hybrid DFT (HSE06) run on ordered Hf0.5Zr0.5O2 (Pc, No. 7), Si_Hf-O_i complex, an ordered alloy (remark: shallow levels aren't counted) finished: maximum stable defect charge q = 2 e